DFT results

Formula & Symmetry & Functional & Remark & Result \\
\hline
Sc$_4$CuGaO & Cmcm, no. 63 & DFT (r2SCAN) & - & absolute value of eQV_zz/h at the gallium nucleus 4.03 MHz; highest ν$_{NQR}$(Ga) 2.04 MHz; EFG V$_{zz}$ (O) 2.69 ×10²¹ V/m²; EFG asymmetry parameter η at the O site 0.03; absolute value of eQV_zz/h at the oxygen nucleus 1.66 MHz; highest ν$_{NQR}$(O) 0.499 MHz \\
amorphous Si75Zr25 oxynitride with 40% N & - & r2SCAN+rVV10 & a learned potential made the glass & density 3.41 g cm⁻³ \\
Cs2Be2S3 & C2/c & r2SCAN+rVV10 & - & n-type DOS effective mass 1.8 m₀; N$_c$ at 300 K 6.1e+19 cm⁻³; energy separation to the next conduction band 0.19 eV; hole effective mass m$_h$* 2.6 m₀; density-of-states mass m$_d$* for holes 2.8 m₀; effective DOS N$_v$ (T = 300 K) 1.2e+20 cm⁻³ \\
Ca$_2$GaF$_7$ & Pnma, no. 62 & DFT (r2SCAN) & - & EFG V$_{zz}$ (Ga) 1.85 ×10²¹ V/m²; EFG asymmetry parameter η at the Ga site 0.71; absolute value of eQV_zz/h at the gallium nucleus 7.66 MHz; highest ν$_{NQR}$(Ga) 4.14 MHz \\